DFT results

## Fe₆Co₅Ir [#71]
r²SCAN results
maximum ρλ over the transport axes: 11.8 ×10⁻¹⁶ Ω m²
transport spin polarization: 69 %